Calculated properties

With r²SCAN+rVV10, we obtain for a film of CrB-type TaB(010) on monoclinic Ta$_{2}$O$_{5}$(111) a shortest distance across of 1.91 Å and an interface dipole of 0.25 eV. Calculations on Al$_{2}$InN$_{3}$ (Cc, #9) (absolute temperature 300 K) with r2SCAN meta-GGA yield a lattice thermal conductivity within one 100 nm grain (a) of 17 W/(m K), a lattice thermal conductivity within one 100 nm grain (b) of 13 W/(m K) and a lattice thermal conductivity within one 100 nm grain (c) of 20 W/(m K). With r²SCAN with HSE06 band edges, we obtain for F substituting for O in ZnYPO (R$\bar{3}$m, #166) (in the growth regime where the defect forms most readily) a formation energy with Fermi level in mid gap of 0.68 eV. Calculations on CuYO$_{3}$ (R$\bar{3}$c, #167) ((0001)-plane biaxial strain: -0.8%) with HSE12s yield a volume of 10.4 Å³/atom. With rev-vdW-DF2, we obtain for the (100) surface of Ga4P3Sb (I-42m) (5.6 Å film) (remark: doubtful: the cells may differ in a second way, such as a distortion that only some of them made, so their differences needn't come from the stated change) a work function of 5.08 eV. Calculations on the (010) surface of Magnéli phase Ti6O11 (P-1) (ending in O over TiO, from the bulk band edges) with HSE06 hybrid DFT yield a surface ionization energy of 4.43 eV. With HSE06 hybrid DFT, we obtain for C$_{7}$H$_{3}$NF$_{2}$ (P$\bar{1}$, #2) a computed least direct gap of 4.58 eV and a computed band gap with spin-orbit coupling of 4.48 eV. Calculations on Sc$_{3}$C$_{2}$ (P$\bar{3}$m1, #164) (at 5 GPa) with r2SCAN meta-GGA yield a lowest optical phonon at the zone centre (negative if imaginary) of 139.9 cm⁻¹. Calculations on ordered WTiS$_{3.5}$Se$_{0.5}$ (P3m1, #156) with optB86b-vdW yield a density of states within about 0.4 eV of the Fermi level of 0.287 states/eV per atom. Calculations on Ruddlesden-Popper Fe$_{2}$Sr$_{3}$O$_{6}$ (I4/mmm, #139) (start: r²SCAN) with spin-polarised G0W0 from r²SCAN (with r²SCAN+U's spin-orbit coupling added) yield a band gap by G0W0 from r2SCAN with spin-orbit coupling of 2.70 eV, a splitting of the conduction edge between the spins by G0W0 from r2SCAN with spin-orbit coupling of 0.00 eV and a margin from the conduction edge up to the lowest empty d level by G0W0 from r2SCAN with spin-orbit coupling of 0.00 eV. With r²SCAN+rVV10, we obtain for C$_{10}$H$_{12}$BrNO$_{4}$ (P$\bar{1}$, #2) an energy above hull of 389 meV/atom, a cohesive energy of 4.58 eV/atom and a density of 1.77 g/cm³. Calculations on K2SnBr4 (P21212) with HSE06 hybrid DFT yield a computed least direct gap of 3.56 eV, a computed band gap with spin-orbit coupling of 2.98 eV and a computed least direct gap with spin-orbit coupling of 3.47 eV. With r2SCAN meta-GGA, we obtain for Al$_{2}$CuNi$_{9}$ (P4/mmm, #123) an electrons per atom (filled shells, Ni 3d) of 8.9, a band centre from the Fermi level (filled shells, Ni 3d) of -2.06 eV, an electrons per atom (filled shells, Cu 3d) of 9.7, a band centre from the Fermi level (filled shells, Cu 3d) of -3.09 eV, an electrons per atom (filled shells, Al 3p) of 2.5 and a band centre from the Fermi level (filled shells, Al 3p) of -4.37 eV. Calculations on BaGa12O19 (P63mc) with r2SCAN meta-GGA yield a nearest neighbours (Ga–O) of 1.84 Å and a nearest neighbours (Ba–O) of 2.84 Å. Calculations on Co4Al3Ge (Pmmm) (-2% uniaxial strain along [001]) with PBEsol+DMFT yield a largest lasting moment of a d shell in the paramagnet of 0.216 μB, a largest instantaneous moment of a d shell of 1.341 μB and a mass enhancement of the quasiparticles of 1.468. Calculations on IrRhVTa (I$\bar{4}$m2, #119) with r2SCAN meta-GGA yield a sizes of spin moments (with spin-orbit coupling, V) of 1.46 μB. With LAK, we obtain for ferroelectric TaLiO$_{3}$ (R3c, #161) (shear strain of +2.25% between the [0001] and [11$\bar{2}$0] directions) (remark: doubtful) a hole mass (harmonic mean over directions) of 2.164 m_e. With r²SCAN+U, we obtain for Ta$_{10}$FeBa$_{4}$O$_{30}$ (Imm2, #44) an energy above hull of 12 meV/atom, a density of 7.93 g/cm³ and a formation energy with spin-orbit coupling of -3.263 eV/atom. With HSE06 hybrid DFT, we obtain for Mn2CrVSe6 (R3) a computed gap of one spin of 2.20 eV. With r²SCANh, we obtain for Sc7In24SbS48 (R3) a formation energy of -1.05 eV/atom. Calculations on Al$_{2}$Co$_{2}$YB (P4/mmm, #123) with r2SCAN meta-GGA yield a computed band gap of 0.00 eV. With r2SCAN meta-GGA, we obtain for LaCo3Zn2 (P6/mmm) an interband ε2 (3 eV) of 13 and an interband ε2 (5 eV) of 6.8. Calculations on Ni substituting for Ti in TiPdO$_{4}$ (I4$_{1}$md, #109) (chemical potentials set by the host's decomposition products) with r²SCAN with HSE06 band edges (remark: further charges may be stable) yield a formation energy with Fermi level in mid gap of 0.89 eV. With MS1, we obtain for ordered Zr$_{0.6}$Ti$_{0.4}$S$_{2}$ (C2/m, #12) (remark: doubtful: it includes the strain energy of another functional's geometry) a formation energy of -1.53 eV/atom. Calculations on Li2AgCuBr4 (Pmn21) with r²SCAN+rVV10 yield a field gradient Vzz (Li) of -0.012 ×10²¹ V/m², a field gradient's asymmetry (Li) of 0.69, a quadrupole coupling size (Li) of 0.012 MHz, a highest NQR line (Li) of 0.006 MHz, a field gradient Vzz (Ag) of 0.79 ×10²¹ V/m² and a field gradient's asymmetry (Ag) of 0.13. With DFT (PBEsol), we obtain for Al$_{14}$Zn$_{3}$Ta$_{2}$Ge (R$\bar{3}$m, #166) (wavelength: 633, thickness: 10) a yellowness b* of 2, a chroma C* of 2, a share of sunlight that a flat surface absorbs of 16 %, a transmittance of daylight through a film 10 nm thick of 12 %, a width of the hyperbolic range of photon energy of 0.00 eV and a contrast of the reflectance between polarisations at 633 nm of 3 points. With r²SCAN+U, we obtain for the (100) facet of β-FeSO$_{4}$ (outermost layer O, subsurface S and 3 O) a tensile surface stress averaged over directions of 0.4 N/m. Calculations on In$_{3}$Cu$_{3}$O$_{8}$ (P2$_{1}$/c, #14) (absolute temperature 600 K) with r2SCAN meta-GGA yield a cubic forces at classical thermal displacements percent of harmonic of 24, a four phonon percent of heat carrying phonons scattering of 10 and a tunnelling percent of conductivity of 17. Calculations on holes in Rb2AgAsS4 (P-1) with HSE06+SOC yield a Seebeck coefficient at 900 K (doping 1e+18 per cm³) of 787 μV/K, a Seebeck coefficient at 900 K (doping 1e+19 per cm³) of 589 μV/K, a Seebeck coefficient at 900 K (doping 1e+20 per cm³) of 391 μV/K and a Seebeck coefficient at 900 K (doping 1e+21 per cm³) of 196 μV/K. Calculations on the (10$\bar{1}$1) facet of AuSrP (P6$_{3}$/mmc, #194) with r²SCAN+rVV10 yield a surface energy of 1.01 J/m2. With r²SCAN+U, we obtain for OsCrBiO$_{6}$ (P$\bar{3}$1c, #163) a computed band gap of 0.00 eV. Calculations on V$_{2}$DyO$_{6}$ (P$\bar{3}$1m, #162) with TASK yield a magnetic moment of 0.44 μB/atom.